DFT results

## cristobalite-type phosphorus oxynitride (PON) (I2_12_12_1, #24)
r²SCAN results
C_v(50 K): 3.6 J/(mol K)
C_v(100 K): 11.7 J/(mol K)
C_v(200 K): 28.5 J/(mol K)
C_v(298 K): 40.8 J/(mol K)
C_v(600 K): 60.6 J/(mol K)
C_v(1000 K): 68.7 J/(mol K)

## Sc5Ga2Ge2 (Cmce, #64)
r²SCAN results
energy above the ground-state hull: 43 meV/atom
cohesive energy: 4.51 eV per atom
D(E_F): 0.45 per eV per atom
bare Sommerfeld coefficient: 9.54 mJ/(mol K²)
mass per unit volume: 4.64 g/cm^3